Simulation summary

[r2SCAN] tetragonal Sr4PtAg intermetallic (P4/mmm, no. 123): unit-cell volume = 217.4 Å³, number of atoms in the cell = 6, volume per atom = 36.24 Å³
[MACE-MPA-0 (machine-learned potential)] YZr2Ni (P4mm): unit-cell volume (Z = 1) = 86.61 Å³, volume per atom = 21.65 Å³
[PET-MAD-S 1.6 (machine-learned potential)] tetragonal zirconium germanide Zr2Ge (P4/nmm, no. 129): unit-cell volume = 122.5 Å³, number of atoms in the cell = 6
[r2SCAN] tetragonal thallium yttrium telluride TlY5Te4 (I4/m, no. 87): unit-cell volume = 592.8 Å³, number of atoms in the cell = 20, volume per atom = 29.64 Å³
[r2SCAN] rhombohedral barium zirconium tantalum oxide Ba4ZrTa3O12 (R-3m, no. 166): unit-cell volume (hexagonal axes) = 887.9 Å³, number of atoms in the cell = 60
[r2SCAN+rVV10] orthorhombic cesium yttrium beryllium selenide CsYBeSe3 (Cmcm, no. 63): unit-cell volume (24 atoms) = 685.9 Å³
[r2SCAN] monoclinic calcium niobium nitride Ca2NbN3 (C2/c, no. 15): unit-cell volume = 368.9 Å³, number of atoms in the cell = 24
[PET-MAD-S 1.6 (machine-learned potential)] trigonal Zn6S5Se (P3m1, no. 156): unit-cell volume (Z = 1) = 241.5 Å³, volume per atom = 20.12 Å³
[PET-OMat-S (machine-learned potential)] orthorhombic In2GaAsSb2 (Imm2, no. 44): unit-cell volume (Z = 2) = 383.0 Å³, volume per atom = 31.92 Å³
[rVV10] orthorhombic HRhS2 (Pmn21, no. 31): unit-cell volume = 130.3 Å³, number of formula units Z = 2
[HSE06] Cd3Pt2Au (P4/mmm): unit-cell volume = 106.1 Å³, number of formula units Z = 1, volume per atom = 17.68 Å³
[r2SCAN] Ni12Pd4B (Cmcm): unit-cell volume (68 atoms) = 777.9 Å³
[LAK] A15 Nb3Sn (Pm-3n): unit-cell volume = 158.0 Å³, number of formula units Z = 2
[PET-OMAD-S (machine-learned potential)] zinc-blende titanium monoantimonide: unit-cell volume = 234.9 Å³, number of atoms in the cell = 8
[r2SCAN] orthorhombic Mn3CuPo4 (Pccm, no. 49): unit-cell volume (Z = 2) = 489.4 Å³
[rev-vdW-DF2] trigonal FeC6Ge2N6 (P-3, no. 147) (remark: doubtful: the cell's symmetry or starting geometry may have kept it from a lower structure): unit-cell volume (Z = 1) = 239.9 Å³, volume per atom = 16.00 Å³
[LDA] L12 Pt3In (Pm-3m, no. 221): unit-cell volume = 62.57 Å³, number of atoms in the cell = 4
[PET-MAD-S 1.6 (machine-learned potential)] monoclinic lithium lanthanum lutetium telluride Li2LaLuTe4 (P2/m, no. 10): unit-cell volume (Z = 1) = 235.1 Å³
[PBEsol] tetragonal Cr4Al5 intermetallic (I4/mmm, no. 139): unit-cell volume (Z = 2) = 239.1 Å³, volume per atom = 13.29 Å³
[r2SCAN] hexagonal YPd2Al intermetallic (P63/mmc, no. 194): unit-cell volume = 149.6 Å³, number of atoms in the cell = 8, volume per atom = 18.70 Å³
[r2SCAN] LaAg2In (Fm-3m): unit-cell volume (16 atoms) = 373.4 Å³, volume per atom = 23.34 Å³
[PBEsol] rhombohedral Cd2Mn3SSe4 (R3m, no. 160) (remark: not the ground state): unit-cell volume (hexagonal axes, 30 atoms) = 758.2 Å³
[rMS-RPBEl] tetragonal YBi2O4Br (P4/mmm, no. 123): unit-cell volume (Z = 1) = 143.8 Å³
[r2SCANh] monoclinic Mg8Ga16Si8As31P (Cm, no. 8): unit-cell volume (128 atoms) = 2929 Å³, volume per atom = 22.88 Å³
[r2SCAN] trigonal ZrTi2Nb intermetallic (P-3m1, no. 164): unit-cell volume (Z = 3) = 229.0 Å³
[HSE06+D3] orthorhombic stannous sulfide (Pnma, no. 62): unit-cell volume (Z = 4) = 183.2 Å³
[r2SCAN+U] tetragonal copper manganese telluride Cu4MnTe4 (I-42m, no. 121): unit-cell volume = 424.4 Å³, number of formula units Z = 2
[r2SCAN] triclinic CaY6TcSi8O28 (P1, no. 1): unit-cell volume = 556.2 Å³, number of formula units Z = 1
[r2SCAN] Al3Te2 (R-3m): unit-cell volume (hexagonal axes) = 363.8 Å³, number of atoms in the cell = 15
[PET-OMAD-S (machine-learned potential)] rhombohedral Al3GaSbAs3 (R3m, no. 160): unit-cell volume (hexagonal axes) = 584.1 Å³, number of formula units Z = 3
[r2SCAN+U] trigonal indium chromium oxide In2CrO3 (P-3, no. 147): unit-cell volume = 1014 Å³, number of formula units Z = 12
[rev-vdW-DF2] hexagonal AlB3N3P (P-6m2, no. 187): unit-cell volume (8 atoms) = 111.1 Å³